DFT results

orthorhombic PdNi$_{5}$CoSb in I2$_{1}$2$_{1}$2$_{1}$ by PET-OMat-S (machine-learned potential) => cell volume 401.3 Å³, number of atoms in the cell 32
NaSnP in R3m by r2SCAN meta-GGA => cell volume (hexagonal axes) 234.5 Å³, number of atoms in the cell 9
monoclinic Sr$_{6}$Te$_{2}$SeI$_{6}$ in C2/m by MACE-MPA-0+D3(BJ) (machine-learned potential) => cell volume 1194 Å³, number of atoms in the cell 30
zinc-blende GaP by r2SCAN meta-GGA => cell volume (8 atoms) 164.5 Å³